Q: What does r²SCAN+rVV10 give for Ga₃N₂O₂F₁₁ (space group P1̄, no. 2)?
A: The E_f is -2.13 eV per atom.

Task: estimate the HSE06 result for La₂Y₃ScSe₉ (space group P3m1, no. 156).
Answer: E_f -2.01 eV per atom

Q: What does GGA-PBEsol give for Hf3VN (space group C2/m)?
A: The E_f is -0.70 eV per atom.

Q: What does r²SCAN give for BaMgSn₂O₆ (space group P4/mmm, no. 123)?
A: The E_f is -2.06 eV per atom.

Task: estimate the MACE-MPA-0 (machine-learned potential) result for LuScTe (space group P4/nmm).
Answer: E_f -0.82 eV per atom

Task: estimate the revTPSS result for siderite (FeCO₃) (space group R3̄c, no. 167).
Answer: E_f -1.16 eV per atom
Measurements on it find a formation enthalpy of -747.4 kJ/mol (siderite, 298 K).

Task: estimate the GGA-PBEsol result for MgZnPb₂As₄ (space group I4̄, no. 82).
Answer: E_f -0.04 eV per atom

Q: What does r²SCAN give for a disordered solid solution of Zr₅Ge₀.₇₅Ir₂.₂₅ (space group P6₃/mcm, no. 193)?
A: The E_f is -0.78 eV per atom.

Task: estimate the r²SCAN+rVV10 result for PdSb₂ (space group Pnnm, no. 58).
Answer: E_f -0.35 eV per atom

Q: What does r²SCAN give for Ta₂Ni₉Cu (space group C2/m, no. 12)?
A: The E_f is -0.12 eV per atom.

Task: estimate the r²SCAN result for Ga₂InAsS₃ (space group Cm, no. 8).
Answer: E_f -0.68 eV per atom

Task: estimate the r²SCAN+U result for Sr3Fe2TcO9 (space group C2/m).
Answer: E_f -2.41 eV per atom